Computed values

Compound & Symmetry & Method & Result \\
\hline
ZnGaON & Pca2₁, no. 29 & r2SCAN meta-GGA & electron effective mass for density of states calculations 0.19 mₑ; effective density of states for electrons at T = 300 K 2.1e+18 per cm³; energy of the next conduction band above the lowest one 3.49 eV; hole effective mass 1.4 mₑ; hole density-of-states effective mass 2.4 mₑ; effective density of states for holes at T = 300 K 9.4e+19 per cm³ \\
C₁₁H₁₀N₂O₅ & P-1, no. 2 & r2SCAN+rVV10 & electron effective mass for density of states calculations 7.1 mₑ; effective density of states for electrons at T = 300 K 4.7e+20 per cm³; energy of the next conduction band above the lowest one 0.11 eV; hole effective mass 44 mₑ; hole density-of-states effective mass 18 mₑ; effective density of states for holes at T = 300 K 1.9e+21 per cm³ \\
C9H6S2 & P-1 & r2SCAN+rVV10 & electron effective mass for density of states calculations 6.4 mₑ; effective density of states for electrons at T = 300 K 4e+20 per cm³; energy of the next conduction band above the lowest one 0.22 eV; hole effective mass 3.4 mₑ; hole density-of-states effective mass 4.4 mₑ; effective density of states for holes at T = 300 K 2.3e+20 per cm³ \\
Ga₄Al₂O₉ & P-3c1, no. 165 & r2SCAN meta-GGA & electron effective mass for density of states calculations 0.31 mₑ; effective density of states for electrons at T = 300 K 4.4e+18 per cm³; energy of the next conduction band above the lowest one 1.15 eV; hole effective mass 2.3 mₑ; hole density-of-states effective mass 7.1 mₑ; effective density of states for holes at T = 300 K 4.7e+20 per cm³ \\
C10H10ClN3O2S & P-1 & r2SCAN+rVV10 & electron effective mass for density of states calculations 6.8 mₑ; effective density of states for electrons at T = 300 K 4.5e+20 per cm³; energy of the next conduction band above the lowest one 0.05 eV; hole effective mass 4.9 mₑ; hole density-of-states effective mass 5.4 mₑ; effective density of states for holes at T = 300 K 3.1e+20 per cm³ \\
Sr₂La₂CoFeO₈ & Pm, no. 6 & r2SCAN+U & electron effective mass for density of states calculations 4.8 mₑ; effective density of states for electrons at T = 300 K 2.7e+20 per cm³; energy of the next same-spin conduction band above the lowest conduction band 1.07 eV; hole effective mass 3.2 mₑ; hole density-of-states effective mass 3.5 mₑ; effective density of states for holes at T = 300 K 1.6e+20 per cm³ \\
BaSrMg₂F₈ & I-4, no. 82 & r2SCAN meta-GGA & electron effective mass for density of states calculations 0.53 mₑ; effective density of states for electrons at T = 300 K 9.8e+18 per cm³; energy of the next conduction band above the lowest one 1.80 eV; hole effective mass 11 mₑ; hole density-of-states effective mass 20 mₑ; effective density of states for holes at T = 300 K 2.2e+21 per cm³ \\
SrPbSiO4 & P212121 & r2SCAN meta-GGA & electron effective mass for density of states calculations 4.8 mₑ; effective density of states for electrons at T = 300 K 2.6e+20 per cm³; energy of the next conduction band above the lowest one 0.00 eV; hole effective mass 2.7 mₑ; hole density-of-states effective mass 6.0 mₑ; effective density of states for holes at T = 300 K 3.7e+20 per cm³ \\
Ba₂Ca₂Bi₃ & C2/m, no. 12 & r2SCAN+rVV10 & electron effective mass for density of states calculations 1.2 mₑ; effective density of states for electrons at T = 300 K 3.2e+19 per cm³; energy of the next conduction band above the lowest one 0.39 eV; hole effective mass 0.88 mₑ; hole density-of-states effective mass 1.7 mₑ; effective density of states for holes at T = 300 K 5.6e+19 per cm³ \\
Ba₂CmSbO₆ & R-3, no. 148 & r2SCAN meta-GGA & electron effective mass for density of states calculations 0.42 mₑ; effective density of states for electrons at T = 300 K 6.9e+18 per cm³; energy of the next same-spin conduction band above the lowest conduction band 0.50 eV; hole effective mass 1.6 mₑ; hole density-of-states effective mass 3.3 mₑ; effective density of states for holes at T = 300 K 1.5e+20 per cm³ \\
Li₃Sm₂DyTe₆ & C2/m, no. 12 & r2SCAN+rVV10 & electron effective mass for density of states calculations 1.0 mₑ; effective density of states for electrons at T = 300 K 2.7e+19 per cm³; energy of the next conduction band above the lowest one 0.39 eV; hole effective mass 0.54 mₑ; hole density-of-states effective mass 1.2 mₑ; effective density of states for holes at T = 300 K 3.3e+19 per cm³ \\
perovskite mercury titanate & R-3c, no. 167 & r2SCAN meta-GGA & electron effective mass for density of states calculations 0.50 mₑ; effective density of states for electrons at T = 300 K 8.9e+18 per cm³; energy of the next conduction band above the lowest one 0.44 eV; hole effective mass 2.8 mₑ; hole density-of-states effective mass 5.0 mₑ; effective density of states for holes at T = 300 K 2.8e+20 per cm³ \\